Simulation summary

When monoclinic Hg2Sr5 [C2/c, monoclinic] is calculated with DFT (r2SCAN), the absolute reflectance anisotropy between polarizations at 555 nm is 2 points.